Calculated properties

compound & symmetry & functional & result \\
\hline
Rb4SiO4 (rubidium orthosilicate) & P-1, no. 2 & r2SCAN & unit-cell volume (18 atoms) 360.2 Å³ \\
double perovskite Ca2AlTaO6 & - & r2SCAN & unit-cell volume 221.2 Å³; number of formula units Z 2 \\
MgHf2In & Fm-3m, no. 225 & PET-OMAD-S (machine-learned potential) & unit-cell volume 330.6 Å³; number of formula units Z 4 \\
CsRbGeF6 & F-43m, no. 216 & PBE & unit-cell volume (36 atoms) 730.9 Å³ \\
InGa3NP2As & Pmm2, no. 25 & PET-OMAD-S (machine-learned potential) & unit-cell volume (8 atoms) 154.8 Å³; volume per atom 19.35 Å³ \\
Ba4Sr & I4/m & PBE & unit-cell volume 555.0 Å³; number of formula units Z 2 \\
wurtzite magnesium telluride & - & PET-OMat-S+D3(BJ) (machine-learned potential) & unit-cell volume 132.2 Å³; number of formula units Z 2 \\
AlSiTe & R-3m, no. 166 & r2SCAN & unit-cell volume (hexagonal axes) 504.4 Å³; number of formula units Z 6 \\
NiSnBi & R-3m, no. 166 & SevenNet-l3i5 (machine-learned potential) & unit-cell volume (hexagonal axes, 18 atoms) 427.8 Å³ \\
CdZnO2 & P3m1, no. 156 & PBE & unit-cell volume 115.9 Å³; number of atoms in the cell 8 \\
Hg3STe2 & P3m1, no. 156 & PBEsol & unit-cell volume 188.1 Å³; number of atoms in the cell 6 \\
rock-salt tin monophosphide & - & r2SCAN+rVV10 & unit-cell volume (Z = 4) 169.3 Å³; volume per atom 21.16 Å³ \\